Simulation summary

[r²SCAN+D4] Sb2O3 [Cmc2_1, orthorhombic]: unit-cell volume = 349.6 Å³, number of atoms in the cell = 20, volume per atom = 17.48 Å³
[r²SCAN+rVV10] Sb3Te2S [P-3m1, trigonal]: cell volume V = 363.4 Å³, number of formula units Z = 2, volume per atom = 30.28 Å³
[r²SCAN+rVV10] CaSnSiS4 [P2_1, monoclinic]: volume of the unit cell = 319.8 Å³, number of atoms in the cell = 14
[PET-OMAD-S (machine-learned potential)] Ga7N3Sb3As [P1, triclinic]: cell volume = 261.3 Å³, number of atoms in the cell = 14, volume per atom = 18.67 Å³